## YCuZnGe2 [I-4m2]
DFT-r2SCAN results
L* value: 76
CIELAB a*: 0.00
colour coordinate b*: -1
C* (CIELAB color): 1

## hexagonal NbRuGe [P-62m, no. 189]
DFT-r2SCAN results
avg. Im ε_inter for λ from 800 to 2500 nm: 42

## tetragonal Y2HfIn3 [P4/mmm, no. 123], constrained to the Sc2HfIn3 lattice
DFT-r2SCAN results
ρab (phonon-limited, 300 K): 17.67 uOhm cm
300 K lattice-scattering resistivity along c: 46.63 uOhm cm
electron-phonon coupling constant λ: 0.311
electronic MFP λe (T = 300 K): 7.316 nm

## orthorhombic TiSb2 [Pnma, no. 62]
DFT-r2SCAN results
total DOS at the Fermi energy calculated with SOC: 0.23 per eV per atom

## monoclinic CmAtO5 [C2/c, no. 15]
DFT-r2SCAN results
minimum At–O interatomic distance: 1.96 Å
dNN(Cm–O): 2.18 Å

## monoclinic Dy5Mo2O12 [C2, no. 5]
r2SCAN+U results
CBM effective mass: 3.10 m_e

## P-6m2 WC(11-20) on Fd-3m YNi2(111)
r2SCAN+rVV10 results
work of separation: 3.98 J m⁻²
shortest film–substrate distance: 2.21 Å
contact potential difference: 1.63 eV

## TaBe3 [R-3m]
G0W0 from r2SCAN results
inelastic lifetime τ of 2 eV electrons in the G0W0 approximation: 10.8 fs
G0W0 electron inelastic scattering length at 2 eV: 5.6 nm
G0W0 electron inelastic scattering length at 5 eV: 0.9 nm
τh at 2 eV (G₀W₀): 5.7 fs
G0W0 hole inelastic mean free path at 2 eV: 2.0 nm